Calculated properties

r2SCAN, against HSE06's band edges predicts that a Sb atom occupying an O lattice site in n = 3 Ruddlesden–Popper Sr$_{4}$Ti$_{3}$O$_{10}$ has a defect emission peak energy of 1.81 eV and a classical capture barrier height in the configuration coordinate diagram of 1.14 eV.